First-principles data

Formula & Space group & Functional & Result \\
\hline
TiVRu$_2$ & No. 225 & DFT-r2SCAN & 11 component of the elastic stiffness tensor in Voigt notation 401 GPa; 12 component of the elastic stiffness tensor in Voigt notation 159 GPa; 44 component of the elastic stiffness tensor in Voigt notation 96.7 GPa \\
CsBiSiS$_4$ & No. 14 & r2SCAN+rVV10 & 46 component of the elastic stiffness tensor in Voigt notation -1.6 GPa \\
La5Gd3O12 & P1 & DFT-r2SCAN & 11 component of the elastic stiffness tensor in Voigt notation 195 GPa; 12 component of the elastic stiffness tensor in Voigt notation 90.7 GPa; 13 component of the elastic stiffness tensor in Voigt notation 92.0 GPa; 22 component of the elastic stiffness tensor in Voigt notation 193 GPa; 23 component of the elastic stiffness tensor in Voigt notation 96.9 GPa; 33 component of the elastic stiffness tensor in Voigt notation 196 GPa \\
Sr2Pt5Cu5 & Pmmm & DFT-r2SCAN & 11 component of the elastic stiffness tensor in Voigt notation 249 GPa; 12 component of the elastic stiffness tensor in Voigt notation 97.3 GPa; 13 component of the elastic stiffness tensor in Voigt notation 89.4 GPa; 22 component of the elastic stiffness tensor in Voigt notation 234 GPa; 23 component of the elastic stiffness tensor in Voigt notation 91.4 GPa; 33 component of the elastic stiffness tensor in Voigt notation 212 GPa \\
CaRu4Si2 & Cmmm & DFT-r2SCAN & 44 component of the elastic stiffness tensor in Voigt notation 120 GPa; 55 component of the elastic stiffness tensor in Voigt notation 151 GPa; 66 component of the elastic stiffness tensor in Voigt notation 131 GPa \\
Ti$_2$TaNb$_3$ & No. 2 & DFT-r2SCAN & 11 component of the elastic stiffness tensor in Voigt notation 212 GPa; 12 component of the elastic stiffness tensor in Voigt notation 125 GPa; 13 component of the elastic stiffness tensor in Voigt notation 133 GPa; 22 component of the elastic stiffness tensor in Voigt notation 211 GPa; 23 component of the elastic stiffness tensor in Voigt notation 127 GPa; 33 component of the elastic stiffness tensor in Voigt notation 206 GPa \\
ZnMnTi(PO₄)₃ & Cc & r2SCAN+U & 46 component of the elastic stiffness tensor in Voigt notation -6.3 GPa \\
SrLa$_2$YS$_4$ & No. 10 & DFT-r2SCAN & 44 component of the elastic stiffness tensor in Voigt notation 65.6 GPa; 55 component of the elastic stiffness tensor in Voigt notation 65.6 GPa; 66 component of the elastic stiffness tensor in Voigt notation 47.3 GPa; 15 component of the elastic stiffness tensor in Voigt notation -25.3 GPa; 25 component of the elastic stiffness tensor in Voigt notation 26.1 GPa; 35 component of the elastic stiffness tensor in Voigt notation -1.1 GPa \\
V$_5$Mn$_4$Pd & No. 123 & DFT-r2SCAN & 11 component of the elastic stiffness tensor in Voigt notation 170 GPa; 12 component of the elastic stiffness tensor in Voigt notation 38.7 GPa; 13 component of the elastic stiffness tensor in Voigt notation 80.4 GPa; 33 component of the elastic stiffness tensor in Voigt notation 171 GPa; 44 component of the elastic stiffness tensor in Voigt notation 82.9 GPa; 66 component of the elastic stiffness tensor in Voigt notation 76.0 GPa \\
Ni$_3$RhAl$_4$ & No. 123 & DFT-r2SCAN & 11 component of the elastic stiffness tensor in Voigt notation 271 GPa; 12 component of the elastic stiffness tensor in Voigt notation 144 GPa; 13 component of the elastic stiffness tensor in Voigt notation 146 GPa; 33 component of the elastic stiffness tensor in Voigt notation 263 GPa; 44 component of the elastic stiffness tensor in Voigt notation 131 GPa; 66 component of the elastic stiffness tensor in Voigt notation 129 GPa \\
Ca$_2$LaTaO$_6$ & No. 7 & DFT-r2SCAN & 46 component of the elastic stiffness tensor in Voigt notation -5.3 GPa \\
InOF & No. 70 & DFT-r2SCAN & 44 component of the elastic stiffness tensor in Voigt notation 81.7 GPa; 55 component of the elastic stiffness tensor in Voigt notation 45.7 GPa; 66 component of the elastic stiffness tensor in Voigt notation 76.4 GPa \\
SrZnAs2O7 & P21/c & DFT-r2SCAN & 44 component of the elastic stiffness tensor in Voigt notation 30.7 GPa; 55 component of the elastic stiffness tensor in Voigt notation 40.0 GPa; 66 component of the elastic stiffness tensor in Voigt notation 42.2 GPa; 15 component of the elastic stiffness tensor in Voigt notation -12.0 GPa; 25 component of the elastic stiffness tensor in Voigt notation -11.7 GPa; 35 component of the elastic stiffness tensor in Voigt notation 3.0 GPa \\
Er$_2$Mo$_2$C$_3$ & No. 12 & DFT-r2SCAN & 11 component of the elastic stiffness tensor in Voigt notation 334 GPa; 12 component of the elastic stiffness tensor in Voigt notation 111 GPa; 13 component of the elastic stiffness tensor in Voigt notation 112 GPa; 22 component of the elastic stiffness tensor in Voigt notation 304 GPa; 23 component of the elastic stiffness tensor in Voigt notation 93.5 GPa; 33 component of the elastic stiffness tensor in Voigt notation 290 GPa \\
Rb$_2$Cu(H$_2$P$_2$O$_7$)$_2$·2H$_2$O & No. 2 & DFT-r2SCAN & 45 component of the elastic stiffness tensor in Voigt notation -0.4 GPa; 46 component of the elastic stiffness tensor in Voigt notation 0.7 GPa; 56 component of the elastic stiffness tensor in Voigt notation 0.7 GPa \\
Pd8AuAl2 & C2/m & DFT-r2SCAN & 44 component of the elastic stiffness tensor in Voigt notation 64.8 GPa; 55 component of the elastic stiffness tensor in Voigt notation 31.3 GPa; 66 component of the elastic stiffness tensor in Voigt notation 75.2 GPa; 15 component of the elastic stiffness tensor in Voigt notation -16.7 GPa; 25 component of the elastic stiffness tensor in Voigt notation 9.7 GPa; 35 component of the elastic stiffness tensor in Voigt notation 10.8 GPa \\